DFT-r2SCAN gives ScCoSb (F-43m) an average Bader charge of Sc of 1.51 e, an average Bader charge of Co of -0.77 e and an average Bader charge of Sb of -0.73 e.